{"formula": "Sn2BiScPb2O9", "sg": "Cmmm, #65", "xc": "MACE-MPA-0 (machine-learned potential)", "unit cell volume [Å³]": 418.0, "number of formula units Z": 2, "volume per atom [Å³]": 13.93}
{"formula": "ScTaO4", "sg": "I41md", "xc": "SevenNet-0 (machine-learned potential)", "unit cell volume [Å³]": 292.5, "number of formula units Z": 4, "volume per atom [Å³]": 12.19}
{"formula": "Al3YGe3", "sg": "P63/mmc, #194", "xc": "DFT-r2SCAN", "unit cell volume (14 atoms) [Å³]": 304.8, "volume per atom [Å³]": 21.77}
{"formula": "Zn3AgMg2", "sg": "R-3m, #166", "xc": "BEEF-vdW", "unit cell volume (hexagonal axes) [Å³]": 318.6, "number of formula units Z": 3}
{"formula": "Fr2ScInCl6", "sg": "Fm-3m", "xc": "DFT-HSE06", "unit cell volume (Z = 4) [Å³]": 1384}
{"formula": "ZrAuGa", "sg": "F-43m", "xc": "MS2", "unit cell volume [Å³]": 242.5, "number of formula units Z": 4}
{"formula": "Pt2Nb3", "sg": "I4/mmm, #139", "xc": "r2SCAN+SOC", "unit cell volume [Å³]": 170.3, "number of atoms in the cell": 10}
{"formula": "Mo3TiNb4", "sg": "P4/mmm, #123", "xc": "r2SCAN+SOC", "unit cell volume (Z = 1) [Å³]": 135.1}